TaNb6Rh (space group Amm2) by r2SCAN → formation enthalpy -0.18 eV/atom
La2Ag2O5 (space group C2/m, #12), at 4 GPa by r2SCAN → lattice constant a 12.84 angstrom, b 4.211 angstrom, c-axis lattice parameter 5.175 angstrom, density 7.235 g/cm^3, average nearest-neighbor distance ⟨dNN⟩ 2.145 angstrom, shortest Ag nearest-neighbour distance 2.071 angstrom
Sc4AgAu3 (space group R-3m) by r2SCAN → ε1 at 633 nm -2.9, absorptive part ε2 of the complex permittivity for 633 nm light 6.2
Sr2RhPdAl6 (space group R-3m, #166) by r2SCAN → bulk resistivity times mean free path along the axis where the product is largest 30.9 ×10⁻¹⁶ Ω m²
Zr4W (space group I4/m), on the lattice of Ta4W by GAM → density of states within about 0.2 eV of the Fermi energy 1.167 states/eV per atom
2H-tantalum disulfide, nanosheet, 2 layers by rev-vdW-DF2 → cleavage energy 0.38 J/m²
K3Ag3As2 (space group R-3m) by HSE06 → calculated band-gap energy 1.64 eV
CsPa2S5 (space group Immm) by r²SCAN+rVV10 → density of states at the Fermi level 0.28 per eV per atom
Ag14AlSn (space group Amm2, #38) by r2SCAN → bulk resistivity times mean free path along the axis where the product is largest 14.9 ×10⁻¹⁶ Ω m²
Chevrel-phase Mo3S4, +3% shear strain between [11-20] and [0001] by HSE06 → calculated band-gap energy 0.00 eV [expt.: unstrained Mo3S4 (Mo6PbS8 type, R-3): band gap = 0 eV (a metal, no gap)]
Mn3BiI3 (space group Pm, #6) by HSE12s (remark: not the ground state; doubtful: it relaxed to a cell whose proportions differ from the given one's by over 8%) → max. atomic spin moment ms 4.787 μB
LiPd (space group P-6m2, #187) by r2SCAN → optical absorption per unit volume of a small spherical particle in water between 400 and 700 nm 22 μm²/μm³, optical absorption per unit volume of a small spherical particle in water between 700 and 1350 nm 4.0 μm²/μm³
LiBeP (space group P4/nmm, #129), mobile electrons by r²SCAN + SOC → S (600 K, doping 1e+18 cm⁻³) -478 μV K⁻¹, S (600 K, doping 1e+19 cm⁻³) -284 μV K⁻¹, S (600 K, doping 1e+20 cm⁻³) -123 μV K⁻¹, S (600 K, doping 1e+21 cm⁻³) -104 μV K⁻¹
Dy2O2S (space group P-3m1), electrons by HSE06 → S (900 K, doping 1e+18 cm⁻³) -653 μV K⁻¹, S (900 K, doping 1e+19 cm⁻³) -455 μV K⁻¹, S (900 K, doping 1e+20 cm⁻³) -264 μV K⁻¹, S (900 K, doping 1e+21 cm⁻³) -112 μV K⁻¹
BaZnGeSe4 (space group Ama2) by r²SCAN+rVV10 and r²SCAN (remark: signs depend on the cell's orientation) → d15 coefficient -8.2 pC/N, d24 coefficient 4.7 pC/N, d31 coefficient -3.3 pC/N, d32 coefficient 3.3 pC/N, d33 coefficient 0.0 pC/N
Hf2Os5Al3 (space group R-3m), no spin by r2SCAN → density 15.34 g/cm^3, cohesive energy 6.95 eV/atom, density of states at the Fermi energy 0.573 per eV per atom